Simulation summary

K2Sn(OH)6 [R-3] was studied in DFT-r2SCAN, where its isochoric heat capacity (50 K) equals 44 J/(mol K), its isochoric heat capacity (100 K) equals 104 J/(mol K), its isochoric heat capacity (200 K) equals 176 J/(mol K), its isochoric heat capacity (298 K) equals 219 J/(mol K), its isochoric heat capacity (600 K) equals 284 J/(mol K) and its isochoric heat capacity (1000 K) equals 316 J/(mol K).